crystal & symmetry & theory & valence-band separation E_v1 − E_v2 within the VBM spin channel [eV] \\
\hline
CuNi2SbO6 & #146 & r2SCAN+U & 0.00 \\